Simulation summary

rhombohedral TiNb$_{2}$Pt$_{4}$Al in R$\bar{3}$m
functional: MS-PBEl
unit-cell volume (hexagonal axes): 380.6 Å³
number of atoms in the cell: 24

MnAu8 in I4/mmm
functional: r2SCAN
unit cell volume (18 atoms): 311.8 Å³

Tl12NFBr8 in P4/m
functional: PBE
cell volume V: 753.4 Å³
number of formula units Z: 1
volume per atom: 34.25 Å³

Nd11Ni4In9 in Cmmm
functional: r2SCAN
cell volume (48 atoms): 1235 Å³

orthorhombic Al$_{2}$Ga$_{3}$As$_{5}$ in Imm2
functional: r2SCAN
cell volume: 456.0 Å³
number of formula units Z: 2

Y2PtO2 in I4/mmm
functional: AM05
conventional cell volume (10 atoms): 168.3 Å³
volume per atom: 16.83 Å³

tetragonal TaVSe$_{5}$ in I4mm
functional: PBE
cell volume: 529.5 Å³
number of formula units Z: 2
volume per atom: 37.82 Å³

tetragonal MgZrSb in P4/nmm
functional: r2SCAN
unit cell volume: 139.7 Å³
number of formula units Z: 2

monoclinic ordered In$_{0.5}$Al$_{0.5}$Te in C2/c
functional: r2SCAN+rVV10
cell volume: 2118 Å³
number of atoms in the cell: 64

monoclinic Pb$_{3}$ZrTi$_{2}$O$_{9}$ in Pm
functional: SevenNet-l3i5 (machine-learned potential)
volume of the conventional unit cell: 217.9 Å³
number of atoms in the cell: 15

monoclinic Cu$_{6}$Al$_{5}$ in Cm
functional: r2SCAN
volume of the conventional unit cell (Z = 2): 287.1 Å³

orthorhombic NaV$_{2}$O$_{4}$ in Pmc2$_{1}$
functional: r2SCAN+U
conventional cell volume (Z = 4): 283.6 Å³

tetragonal VNi$_{6}$Sn in P4/mmm
functional: PET-OMat-S (machine-learned potential)
unit cell volume: 96.44 Å³
number of atoms in the cell: 8

orthorhombic Co$_{4}$AlInGaGe in Pmm2
functional: PET-OMat-S (machine-learned potential)
cell volume V (8 atoms): 103.2 Å³
volume per atom: 12.90 Å³

tetragonal Ta$_{5}$Re$_{3}$ in P4/mmm
functional: r2SCAN+rVV10
unit-cell volume: 131.8 Å³
number of formula units Z: 1

monoclinic VPt$_{2}$Ni$_{2}$ in C2/m
functional: PET-OMat-S (machine-learned potential)
cell volume V (Z = 2): 131.7 Å³

tetragonal NaLiMoO$_{4}$ in I$\bar{4}$
functional: HSE06
unit-cell volume (14 atoms): 227.6 Å³
volume per atom: 16.26 Å³

zircon-type ScPO$_{4}$
functional: rev-vdW-DF2
unit cell volume (Z = 4): 253.4 Å³
volume per atom: 10.56 Å³

orthorhombic CsTaO$_{3}$ in Cmmm
functional: r2SCAN
volume of the conventional unit cell (Z = 4): 298.4 Å³
volume per atom: 14.92 Å³

LuScO2I2 in Pmm2
functional: r2SCAN+rVV10
volume of the unit cell (6 atoms): 145.7 Å³
volume per atom: 24.28 Å³

hexagonal ScFeGe in P$\bar{6}$2m
functional: PBE
volume of the conventional unit cell: 144.2 Å³
number of atoms in the cell: 9
volume per atom: 16.02 Å³

monoclinic CaRh$_{5}$In$_{4}$ in C2/m
functional: PBEsol
volume of the conventional unit cell (20 atoms): 331.2 Å³

rhombohedral CsTcF$_{6}$ in R$\bar{3}$m
functional: r2SCAN
volume of the conventional unit cell (hexagonal axes, Z = 3): 430.2 Å³
volume per atom: 17.92 Å³

TiRu3 in Pm-3m
functional: WC
conventional cell volume: 55.90 Å³
number of atoms in the cell: 4
volume per atom: 13.97 Å³